When Lu4FeZn3 (space group P4/mmm) is calculated with HSEsol, the volume of the conventional unit cell is 157.6 Å³ and the number of atoms in the cell is 8.
When Ti2Au2AlIn (space group P-4m2) is calculated with MS1, the volume of the conventional unit cell is 117.3 Å³, the number of formula units Z is 1 and the volume per atom is 19.54 Å³.
We ran DFT (PBEsol) on Cu3Tl2Ga10 (space group I4/mmm) and found that its volume of the conventional unit cell (30 atoms) is 546.9 Å³.
When SnMoSe4 (space group P-3m1) is calculated with rev-vdW-DF2, the volume of the conventional unit cell (12 atoms) is 273.0 Å³ and the volume per atom is 22.75 Å³.
We ran DFT-LDA on CoS (space group P4/nmm) (remark: doubtful) and found that its volume of the conventional unit cell (4 atoms) is 57.56 Å³.
When Er2CuGa3 (space group P3m1) is calculated with r2SCAN meta-GGA, the volume of the conventional unit cell (Z = 1) is 114.5 Å³.
When PbO (space group Pm-3m) is calculated with DFT-LDA, the volume of the conventional unit cell is 30.42 Å³ and the number of atoms in the cell is 2.
We ran DFT (PBEsol) on Hf2TiC3 (space group I4/mmm) and found that its volume of the conventional unit cell (Z = 2) is 138.3 Å³ and its volume per atom is 11.52 Å³.
We ran PET-OMAD-S (machine-learned potential) on Hf2SiN4 (space group Pm) and found that its volume of the conventional unit cell is 199.6 Å³ and its number of atoms in the cell is 14.
When MgSiN2 (space group P-6m2) is calculated with SevenNet-0 (machine-learned potential), the volume of the conventional unit cell (Z = 1) is 41.17 Å³.
When SrPtAl6 (space group P4/mmm) is calculated with HSEsol+SOC, the volume of the conventional unit cell (8 atoms) is 156.4 Å³.
When CrNbRuSe6 (space group R3m) is calculated with r2SCAN+rVV10, the volume of the conventional unit cell (hexagonal axes, Z = 9) is 1720 Å³.